Simulation summary

At the r²SCAN level, Sr5Ga2Al3Sn in P-6m2 shows an Al NQCC (absolute value) of 2.37 MHz and a highest Al NQR frequency of 0.662 MHz.